1. Sb2Sr2CdFe2O8 [I4/mmm]: optB88-vdW net moment 0.36 μB/atom
2. lutetium monogermanide [Cmcm]: r²SCAN lowest plasma frequency of any direction 2.33 eV, highest plasma frequency of any direction 6.23 eV, root-mean-square Fermi velocity 6.23 10⁵ m/s, resistivity times mean free path 17.1 10⁻¹⁶ Ω m², resistivity times mean free path, along the best axis 7.9 10⁻¹⁶ Ω m², resistivity times mean free path, along the worst axis 59.6 10⁻¹⁶ Ω m²